DFT results

| Crystal | Space group | Functional | Result |
|---|---|---|---|
| K3GdF6 | P21/c | optB88-vdW | cell volume V (Z = 2) 377.4 Å³ |
| Bi₄Se₃S₃ | Pmc2₁, No. 26 | r2SCAN+rVV10 | volume of the conventional unit cell 531.8 Å³; number of formula units Z 2 |
| Mg₂SnZnO₄ | Pmm2, No. 25 | r2SCAN | unit cell volume (Z = 1) 95.09 Å³ |
| MoAs | P6₃/mmc, No. 194 | PBE | unit cell volume (Z = 2) 65.76 Å³; volume per atom 16.44 Å³ |
| Zr₁₁NbSn₆ | P-31m, No. 162 | r2SCAN | volume of the unit cell (Z = 1) 392.9 Å³ |
| K₂LiTlF₆ | I4/m, No. 87 | r2SCAN | unit cell volume (Z = 2) 290.0 Å³; volume per atom 14.50 Å³ |
| BeCd2ZnSe4 | Pmm2 | PET-OMat-S (machine-learned potential) | unit cell volume 198.1 Å³; number of atoms in the cell 8 |
| LaCrO₄ | I4₁/a, No. 88 | r2SCAN | conventional cell volume 321.8 Å³; number of formula units Z 4 |
| Ca₃GaO | Pm-3m, No. 221 | SOGGA11 | volume of the conventional unit cell 118.3 Å³; number of formula units Z 1 |
| Nd₂RhGe₃ | Pmm2, No. 25 | r2SCAN+rVV10 | cell volume (Z = 1) 130.1 Å³ |
| Ta₂Nb₄C₃N₃ | P3m1, No. 156 | MACE-MPA-0 (machine-learned potential) | unit cell volume (Z = 1) 133.1 Å³ |
| VRuSb | I4mm, No. 107 | r2SCAN+rVV10 | conventional cell volume 225.1 Å³; number of atoms in the cell 12; volume per atom 18.76 Å³ |
| Pr2V9Rh2Pd | Cmcm | PBE | volume of the conventional unit cell 941.4 Å³; number of formula units Z 4; volume per atom 16.81 Å³ |
| Cs3CdH5 | I4/mcm | r2SCAN | unit cell volume (36 atoms) 890.6 Å³ |
| Cu4CoAl5 | P4/mmm | r2SCAN | cell volume V (Z = 1) 125.9 Å³; volume per atom 12.59 Å³ |
| AlGa2B3N3P3 | P-62m | PBEsol+D3(BJ) | volume of the unit cell 167.9 Å³; number of atoms in the cell 12 |
| BaAg₂F₁₂ | P-4m2, No. 115 | r2SCAN+D3(BJ) | volume of the conventional unit cell (Z = 1) 242.9 Å³ |
| Ga₃Se₄ | Pnnm, No. 58 | r2SCAN+rVV10 | cell volume 750.4 Å³; number of atoms in the cell 28 |
| TiTaRe₃ | Fmm2, No. 42 | PET-OMat-S (machine-learned potential) | unit cell volume (20 atoms) 314.6 Å³; volume per atom 15.73 Å³ |
| Hf₆RuRh | I4/mmm, No. 139 | r2SCAN | conventional cell volume 311.9 Å³; number of formula units Z 2 |
| RuCoPtSi₆ | Cmcm, No. 63 | PBE | unit-cell volume 530.0 Å³; number of formula units Z 4 |
| Ag₂Mo₂O₇ | P-1, No. 2 | r2SCAN | unit cell volume (22 atoms) 292.4 Å³ |
| rock-salt MgSe | Fm-3m, No. 225 | OFR2 | cell volume V 159.3 Å³; number of atoms in the cell 8 |
| RuCoNi₂Si₈ | P4mm, No. 99 | PET-OMat-S (machine-learned potential) | conventional cell volume (12 atoms) 163.8 Å³ |
| CaSc4O6 | C2/m | r2SCAN | conventional cell volume 265.3 Å³; number of atoms in the cell 22; volume per atom 12.06 Å³ |
| YbNiSb | F-43m, No. 216 | r2SCAN | unit-cell volume 252.0 Å³; number of formula units Z 4; volume per atom 21.00 Å³ |
| Cd₄SSeTe₂ | Cm, No. 8 | PBEsol | cell volume V 483.2 Å³; number of formula units Z 2 |
| Rb2Ti2O5 | P-43m | r2SCAN | volume of the conventional unit cell (Z = 2) 374.8 Å³; volume per atom 20.82 Å³ |
| Na2PbSnF6 | R3 | r2SCAN | cell volume V (hexagonal axes, 30 atoms) 475.8 Å³ |
| Y2ScSn2 | P4/mbm | r2SCAN | cell volume V (Z = 2) 269.1 Å³; volume per atom 26.91 Å³ |
| Sc₄Sb₂AsP | P-3m1, No. 164 | BEEF-vdW | volume of the unit cell 181.9 Å³; number of formula units Z 1 |
| Ti2Mo8AlNi | P-1 | PBEsol | unit cell volume 179.0 Å³; number of formula units Z 1 |